Calculated properties

Ca3 N4 U1 (space group No. 13) by r2SCAN -> formation energy -1.51 eV atom⁻¹
Hf4CO (space group P21/c) by r2SCAN -> formation energy -1.32 eV atom⁻¹
Pt4 Si1 Sr4 (space group No. 86) by r2SCAN -> formation energy -0.90 eV atom⁻¹
SrPb2SnO (space group P4/mmm) by HSE06 -> formation energy -0.74 eV atom⁻¹
SiO2 (space group Imma) by r2SCAN -> formation energy -3.00 eV atom⁻¹; vs lab value: SiO2 (quartz, P3121): formation enthalpy = -217.5 kcal/mol (298 K)
Zn3Te2Se (space group Cc) by r²SCAN+rVV10 -> formation energy -0.62 eV atom⁻¹
HoCu3Mn4O12 (space group Im-3) by r²SCAN+U -> formation energy -1.87 eV atom⁻¹
ordered Ge0.125Si0.875O2 (space group No. 152) by r2SCAN -> formation energy -2.86 eV atom⁻¹
Cs1 O3 Ru1 (space group No. 166) by SevenNet-l3i5 (machine-learned potential) -> formation energy -1.10 eV atom⁻¹
Bi2 Ga1 In1 O8 (space group No. 2) by r2SCAN -> formation energy -1.31 eV atom⁻¹
Cu2 Mg1 Se3 Si1 Te1 (space group No. 8) by r2SCAN -> formation energy -0.55 eV atom⁻¹
PbBi7O8Cl8 (space group Pmm2) by HSE06+D3 -> formation energy -1.29 eV atom⁻¹
SrPt(BO3)2 (space group R-3) by r2SCAN -> formation energy -2.22 eV atom⁻¹
Ge3 Nb1 Pt2 (space group No. 6) by r²SCAN+SOC (remark: doubtful: it includes the strain energy of another functional's geometry) -> formation energy -0.35 eV atom⁻¹
Rb2AgF6 (space group I4/mmm) by r2SCAN -> formation energy -2.01 eV atom⁻¹
B6O (space group R-3m) by r2SCAN -> formation energy -0.75 eV atom⁻¹
Ga1 Mg1 Rh1 (space group No. 189) by r2SCAN -> formation energy -0.53 eV atom⁻¹
Br1 F4 Fe1 Hg1 (space group No. 12) by r²SCAN+U+rVV10 -> formation energy -1.84 eV atom⁻¹
Cu3AsSeS3 (space group Amm2) by HSE06 (remark: doubtful: it includes the strain energy of another functional's geometry) -> formation energy -0.26 eV atom⁻¹
Ti3Ir2NiGa3 (space group P-62m) by r²SCAN+rVV10 -> formation energy -0.83 eV atom⁻¹
Ag1 Li1 Mg1 Se4 Ti1 (space group No. 82) by SOGGA -> formation energy -0.82 eV atom⁻¹
N3 Si1 Ti4 (space group No. 194) by r2SCAN -> formation energy -1.62 eV atom⁻¹
Ag2 Mg1 Se4 Te1 (space group No. 74) by TM (remark: doubtful: it includes the strain energy of another functional's geometry) -> formation energy -0.31 eV atom⁻¹
H3 Hf3 I3 Se1 Te2 (space group No. 8) by r2SCAN (remark: doubtful: it includes the strain energy of another functional's geometry) -> formation energy -0.97 eV atom⁻¹
Lu1 S8 Ta2 Y1 (space group No. 10), 2 + 2 superlattice by vdW-DF-cx (remark: doubtful: it includes the strain energy of another functional's geometry) -> formation energy -1.57 eV atom⁻¹
Cs3 Pd2 Rb1 Te4 (space group No. 5) by PBEsol -> formation energy -0.81 eV atom⁻¹
Pt3 Rh1 Sr2 (space group No. 166) by r2SCAN -> formation energy -0.82 eV atom⁻¹
Os3 Si2 Ta1 Zr3 (space group No. 189) by r2SCAN -> formation energy -0.71 eV atom⁻¹
La1 Np1 O5 (space group No. 15) by r2SCAN -> formation energy -3.12 eV atom⁻¹
C14H8Cu2N6O (space group No. 15) by r²SCAN+rVV10 -> formation energy 0.07 eV atom⁻¹
Pb2Rh2O7 pyrochlore by r2SCAN -> formation energy -1.11 eV atom⁻¹
Ga2SeTe2 (space group Imm2) by LDA -> formation energy -0.37 eV atom⁻¹